Calculated properties

r²SCAN run on Ni₁₆CuSn₄PTeSe (space group I4mm, tetragonal) finished: volume of the unit cell = 634.6 Å³, number of atoms in the cell = 48, volume per atom = 13.22 Å³
HSE06 run on Cu₂Ga₂TeSe₃ (space group C2, monoclinic) finished: unit cell volume = 375.5 Å³, number of formula units Z = 2